According to DFT-PBE, CsRbGa₂S₄ [C2] has a unit cell volume of 509.8 Å³, a number of formula units Z of 2 and a volume per atom of 31.86 Å³.
At the revPBE level, BaPbZr₂O₆ [P4/mmm] shows a unit-cell volume (Z = 1) of 151.8 Å³.
At the DFT (LDA) level, SrBi2SnO6 [R3] shows a unit cell volume (hexagonal axes, 30 atoms) of 455.8 Å³.
According to DFT-r2SCAN, CaMg₂Sb₂ [P-3m1] has a unit cell volume of 142.6 Å³ and a number of atoms in the cell of 5.